| crystal | symmetry | system | method | remark | result |
|---|---|---|---|---|---|
| WCo2Zn | P4/mmm | - | r²SCAN | - | DOS near EF (about ±0.2 eV) 0.634 states/eV per atom; mean Fermi speed 4.536 10⁵ m/s; G_Hill 111.4 GPa; Hill-averaged Young's modulus 288.1 GPa; elastic stiffness c11 402.1 GPa; elastic stiffness c12 137.0 GPa |
| Mg2Pd4Sn3 | C2/m | (001) surface, 9.1 Å film | r²SCAN | - | DOS near EF (about ±0.2 eV) 0.640 states/eV per atom |
| AgIn5 | #123 | - | WC | - | DOS near EF (about ±0.2 eV) 0.440 states/eV per atom |
| CaMgCo4 | #216 | - | GGA-PBEsol | - | DOS near EF (about ±0.2 eV) 1.222 states/eV per atom; spin polarisation in the vicinity of the Fermi level -73.70 %; maximum site-projected spin moment 1.481 μB |
| ordered Hf0.5Zr0.5Ge | #26 | (110) surface, 9.4 Å film | GGA-PBEsol | - | DOS near EF (about ±0.2 eV) 0.604 states/eV per atom |
| Sr5Mg | #189 | - | BLYP | - | DOS near EF (about ±0.2 eV) 0.767 states/eV per atom |
| La2PtSe | #166 | - | r²SCAN+SOC | - | DOS near EF (about ±0.2 eV) 0.494 states/eV per atom |
| BaPt4Zn | #216 | - | HSE12s+SOC | - | DOS near EF (about ±0.2 eV) 0.465 states/eV per atom |
| Ta2Mo4C3 | #12 | C2/m order with 50% unlike pairs | N12 | - | DOS near EF (about ±0.2 eV) 0.439 states/eV per atom |
| Pd3InCu2 | #164 | - | r²SCAN+D3(BJ) | - | DOS near EF (about ±0.2 eV) 0.458 states/eV per atom |
| HfNbF6 | #225 | - | SCAN | doubtful: a missing or small moment may come from starting with too little spin, or none | DOS near EF (about ±0.2 eV) 1.327 states/eV per atom |
| Pd6SiC2 | #174 | on the lattice of Ti6SiC2 | r²SCAN+rVV10 | - | DOS near EF (about ±0.2 eV) 0.258 states/eV per atom |
| HfAl5 | #65 | - | vdW-DF3-opt2 | - | DOS near EF (about ±0.2 eV) 0.528 states/eV per atom |
| MoSeTe | #12 | - | rev-vdW-DF2 | - | DOS near EF (about ±0.2 eV) 0.327 states/eV per atom; energy per atom referenced to the P1 structure -59.26 meV atom⁻¹ |
| AgCuIn | #107 | -1.5% biaxial strain in the (100) plane | r²SCAN+SOC | - | DOS near EF (about ±0.2 eV) 0.237 states/eV per atom; mean Fermi speed 12.27 10⁵ m/s; strain-induced change in total energy 0.342 meV atom⁻¹; average in-plane stress (σxx + σyy)/2 (tensile > 0) 0.054 GPa |
| Co2PtNi2 | #166 | - | r²SCAN | - | DOS near EF (about ±0.2 eV) 1.038 states/eV per atom; spin polarisation in the vicinity of the Fermi level -73.41 %; maximum site-projected spin moment 2.044 μB |